Calculated properties

## Cu5PdTiY [Pmm2, #25]
r2SCAN results
heat of formation: -0.2 eV per atom

## Li4P3 [Pnma, #62]
r2SCAN results
heat of formation: -0.7 eV per atom

## MoNbS4 [P-6m2]
LDA results
heat of formation: -1.2 eV per atom

## GeMg6Sb [P4/nmm, #129]
r2SCAN results
heat of formation: -0.2 eV per atom